HSE06+D3(BJ) predicts that TaMoS3Te (P3m1) (remark: another spin order may be lower) has a net moment per formula unit of 0.87 μB.
r2SCAN+rVV10 gives orthorhombic Cu2SiTe2Se (Cmc2_1, #36) a total magnetic moment per formula unit of 0.00 μB.